Calculated properties

With r²SCAN+rVV10, we obtain for K₂AgTaSe₄ [Fddd] a field gradient Vzz (K) of 0.67 ×10²¹ V/m², a field gradient's asymmetry (K) of 0.38, a quadrupole coupling size (K) of 0.982 MHz, a highest NQR line (K) of 0.502 MHz, a field gradient Vzz (Ag) of -4.65 ×10²¹ V/m² and a field gradient's asymmetry (Ag) of 0.21.
With r2SCAN, we obtain for La2Ni3RhSn4 [P-4m2] a field gradient Vzz (La) of 2.64 ×10²¹ V/m², a field gradient's asymmetry (La) of 0.70, a quadrupole coupling size (La) of 13.2 MHz, a highest NQR line (La) of 2.67 MHz, a field gradient Vzz (Rh) of -2.93 ×10²¹ V/m² and a field gradient's asymmetry (Rh) of 0.00.
Calculations on YNi₂Sn₂ [I4/mmm] with r2SCAN yield a field gradient Vzz (Y) of -1.13 ×10²¹ V/m², a field gradient's asymmetry (Y) of 0.00, a field gradient Vzz (Ni) of 0.33 ×10²¹ V/m², a field gradient's asymmetry (Ni) of 0.00, a quadrupole coupling size (Ni) of 1.31 MHz and a highest NQR line (Ni) of 0.655 MHz.
With r2SCAN, we obtain for Mg3In4Sn2 [C2/c] a field gradient Vzz (Sn) of -4.45 ×10²¹ V/m² and a field gradient's asymmetry (Sn) of 0.88.
With r2SCAN, we obtain for YAu₂Sn [P6₃/mmc] a field gradient Vzz (Y) of 0.64 ×10²¹ V/m², a field gradient's asymmetry (Y) of 0.00, a field gradient Vzz (Sn) of -4.79 ×10²¹ V/m² and a field gradient's asymmetry (Sn) of 0.00.
Calculations on Y₃Mg₃PdSi₂ [P-62m] with r2SCAN yield a field gradient Vzz (Y) of -2.68 ×10²¹ V/m², a field gradient's asymmetry (Y) of 0.06, a field gradient Vzz (Mg) of 0.90 ×10²¹ V/m², a field gradient's asymmetry (Mg) of 0.80, a quadrupole coupling size (Mg) of 4.35 MHz and a highest NQR line (Mg) of 1.19 MHz.
Calculations on Ti4V2Ga3 [C2/m] with r2SCAN yield a field gradient Vzz (V) of 0.91 ×10²¹ V/m², a field gradient's asymmetry (V) of 0.92, a quadrupole coupling size (V) of 1.14 MHz and a highest NQR line (V) of 0.222 MHz.
Calculations on Ag₂Sn [I4/mmm] with r2SCAN yield a field gradient Vzz (Ag) of -3.78 ×10²¹ V/m², a field gradient's asymmetry (Ag) of 0.00, a field gradient Vzz (Sn) of -13.0 ×10²¹ V/m² and a field gradient's asymmetry (Sn) of 0.00.
Calculations on C6H2BrF3 [Pc] with r²SCAN+rVV10 yield a field gradient Vzz (Br) of 83.1 ×10²¹ V/m², a field gradient's asymmetry (Br) of 0.07, a quadrupole coupling size (Br) of 621 MHz and a highest NQR line (Br) of 310 MHz.
Calculations on MnAu₂Br₆ [C2/c] with r²SCAN+U+rVV10 yield a field gradient Vzz (Mn) of 6.39 ×10²¹ V/m², a field gradient's asymmetry (Mn) of 0.07, a quadrupole coupling size (Mn) of 51.0 MHz and a highest NQR line (Mn) of 15.3 MHz.
With r2SCAN, we obtain for Sc₃RuC₄ [C2/m] a field gradient Vzz (Ru) of 13.9 ×10²¹ V/m², a field gradient's asymmetry (Ru) of 0.11, a quadrupole coupling size (Ru) of 154 MHz and a highest NQR line (Ru) of 46.2 MHz.
With r2SCAN, we obtain for Eu₃S₄ (europium(II,III) sulfide) [I-43d] a field gradient Vzz (S) of 0.13 ×10²¹ V/m², a field gradient's asymmetry (S) of 0.00, a quadrupole coupling size (S) of 0.222 MHz and a highest NQR line (S) of 0.111 MHz.